Computed values

formula, space group, functional, result
bcc tantalum metal, -, rSCAN, cell volume 36.10 Å³; number of atoms in the cell 2
Li2MoOF5, Cm, r²SCAN, cell volume (Z = 2) 189.8 Å³
ideal beta-cristobalite germanium oxide, -, PBEsol, cell volume 515.0 Å³; number of formula units Z 8
CdHg3Zn4Se8, P3m1, r²SCAN, cell volume 414.8 Å³; number of atoms in the cell 16; volume per atom 25.92 Å³
Cr2BiBr2I, Pmm2, rev-vdW-DF2, cell volume (6 atoms) 163.6 Å³; volume per atom 27.27 Å³
BeZnGe2As4, I-4, PBEsol+D3(BJ), cell volume 326.4 Å³; number of atoms in the cell 16
TlV2Cl5, P21/m, r2SCAN+rVV10, cell volume (16 atoms) 369.6 Å³
tetragonal barium plumbate, -, r²SCAN, cell volume (20 atoms) 315.2 Å³
ordered Cd0.75Mg0.25S, R3m, PET-MAD-S 1.6 (machine-learned potential), "cell volume (hexagonal axes, 24 atoms) 592.4 Å³"
LaRuCoAs2, I-4m2, MACE-MPA-0 (machine-learned potential), cell volume 186.3 Å³; number of formula units Z 2; volume per atom 18.63 Å³
Ga2InP3, P3m1, GFN1-xTB (tight binding), cell volume (6 atoms) 140.7 Å³
BeAg2GeS4, I-4, PET-MAD-S 1.6 (machine-learned potential), cell volume (Z = 2) 317.0 Å³; volume per atom 19.81 Å³
Sc2ZrPt9, P4/mmm, r²SCAN, cell volume 190.9 Å³; number of formula units Z 1
MnPt5Ga4, P4/mmm, PBEsol, cell volume (Z = 1) 146.4 Å³
ordered TiW0.5Mo0.5Co4, P3m1, PBEsol, cell volume 140.6 Å³; number of atoms in the cell 12
TiAgCu2, Pmm2, SevenNet-0 (machine-learned potential), cell volume (Z = 2) 118.2 Å³
rock-salt TaC, Fm-3m, MACE-MPA-0 (machine-learned potential), cell volume (8 atoms) 89.30 Å³
Ca4RuN4, P-1, r²SCAN, cell volume 273.2 Å³; number of atoms in the cell 18
Ca2BrCl3, R-3m, r2SCAN+rVV10, cell volume (hexagonal axes) 1034 Å³; number of formula units Z 6
TaNb2Mo5, I4/mmm, PET-MAD-S 1.6 (machine-learned potential), cell volume (16 atoms) 264.2 Å³
NaAlHf2O6, P4/mmm, r²SCAN, cell volume (Z = 1) 128.7 Å³
hexagonal WC, P-6m2, PBEsol, cell volume 20.57 Å³; number of atoms in the cell 2; volume per atom 10.29 Å³
B-Ta2O5, C2/c, PBEsol, cell volume 335.0 Å³; number of atoms in the cell 28; volume per atom 11.97 Å³
TiN2S6, Fdd2, PBEsol, cell volume (Z = 8) 2118 Å³